First-principles data

triclinic Fe2SSb2Se (P-1)
functional: MS-PBEl
remark: doubtful: it includes the strain energy of another functional's geometry
energy of mixing from FeSbSe and FeSbS in the P21/c structure: 8.943 meV/atom

monoclinic Rb2KBiBr6 (rubidium potassium bismuth bromide) (P21/c)
functional: r²SCAN+rVV10
electron mass (along b): 0.99 m_e
electron mass (at 8° from a): 2.1 m_e
electron mass (at 8° from the normal to the ab plane): 3.0 m_e

tetragonal La-Co-In compound LaCoIn6 (P4/mmm)
functional: r2SCAN
density: 7.606 g/cm³
mean distance to the nearest neighbour: 2.801 Å
lattice constant a: 4.521 Å
lattice constant c: 9.473 Å
mean distance from the In site to its 5 nearest neighbours: 2.869 Å

amorphous In49Ga19Sn18Zn14 oxide
functional: r²SCAN+rVV10
remark: a learned potential made the glass; this method failed its lab check; its conductivities tend to be low
Allen-Feldman thermal conductivity (600 K): 0.910 W/(m K)

monoclinic H4O2Pb2SSe (Pc)
functional: r²SCAN+rVV10
mean electron effective mass: 0.65 m_e

rocksalt ClLi (Fm-3m)
functional: vdW-DF-cx
bulk modulus: 34 GPa
lab value: bulk modulus 28.73 GPa (rock salt, 300 K, adiabatic, ultrasonic pulse)

tetragonal ZrTaN (zirconium tantalum nitride) (P4/nmm)
functional: PBEsol + spin-orbit coupling
resistivity at 300 K (a): 19 μΩ cm
resistivity at 300 K (c): 31 μΩ cm

MnRh2SO8 (P2/m)
functional: PBEsol+DMFT
largest lasting moment of a d shell in the paramagnet: 2.978 μB
largest instantaneous moment of a d shell: 3.151 μB

antiperovskite BiNSr3
functional: HSE06 + spin-orbit coupling
undoped Seebeck coefficient with scattering by density of states (300 K): 629 μV/K
undoped Seebeck coefficient with scattering by density of states (600 K): 330 μV/K
undoped Seebeck coefficient with scattering by density of states (900 K): 211 μV/K

trigonal Ca-La compound Ca2La7 (P-31m)
functional: r2SCAN
elastic constant (C11): 47.1 GPa
elastic constant (C12): 14.2 GPa
elastic constant (C13): 5.5 GPa
elastic constant (C33): 51.4 GPa
elastic constant (C44): 10.6 GPa
elastic constant (C15): 6.0 GPa

tetragonal LaCrC (lanthanum chromium carbide) (P4/nmm)
functional: r²SCAN+rVV10
remark: elastically unstable
elastic constant (C11): 154 GPa
elastic constant (C12): 82.1 GPa
elastic constant (C13): 27.7 GPa
elastic constant (C33): 114 GPa
elastic constant (C44): -12.4 GPa
elastic constant (C66): 73.7 GPa

orthorhombic Mn-Ru compound Mn3Ru (Cmcm)
functional: r2SCAN
formation energy: -0.13 eV/atom

orthorhombic Sc3Ni4Si4 (scandium nickel silicide) (Immm)
functional: r2SCAN
highest mode slope: 3.6 cm-1/GPa
highest mode Gruneisen parameter: 1.37
least Gruneisen parameter of modes from 50 cm-1: 1.3
bulk modulus: 151 GPa

Mg4IrPtGe2 (P-6m2)
functional: r2SCAN
wavelength (dip in reflectance): 700 nm
reflectance (dip in reflectance): 46 %

Nb10Si6C (P-31m)
functional: PBEsol
formation energy: -0.77 eV/atom

tetragonal MgZrTi2C (magnesium zirconium titanium carbide) (P4/mmm)
functional: r2SCAN
formation energy: -0.37 eV/atom

triclinic MgS2Sc2SeTe (P1)
functional: r2SCAN
volume: 29.8 Å³/atom

Gd2Be2GeSi (P-6m2)
functional: r2SCAN
mean Bader charge (Gd): 1.48 e
mean Bader charge (Be): 1.22 e
mean Bader charge (Ge): -2.66 e
mean Bader charge (Si): -2.72 e

monoclinic Sr2In2O5 (strontium indium oxide) (C2/m)
functional: r2SCAN
remark: without LO-TO splitting
highest zone-center phonon frequency: 577 cm-1

orthorhombic FrCdCmSe3 (Cmcm)
functional: r²SCAN+rVV10
field gradient Vzz (Fr): 12.5 ×10²¹ V/m²
field gradient's asymmetry (Fr): 0.09
field gradient Vzz (Cd): -7.35 ×10²¹ V/m²
field gradient's asymmetry (Cd): 0.02

CoIn2 on InAs(001)
functional: r2SCAN
interface energy: 0.27 J/m²

tetragonal La-Pt-Zn compound La4PtZn3 (P4/mmm)
functional: r2SCAN
shear modulus: 21.0 GPa
Young's modulus: 56.1 GPa
Poisson ratio: 0.34
density: 7.57 g/cm³
hydrostatic bulk modulus: 57.0 GPa
universal anisotropy index: 0.20

tetragonal CSi7 (I-42m), at 2.5 GPa
functional: vdW-DF2
volume: 17.7 Å³/atom

cubic MgO (magnesium oxide) (Fm-3m), C at the O position (C_{O})
functional: r²SCAN with HSE06 band edges
emission width at 300 K (hole capture at charge -1): 0.71 eV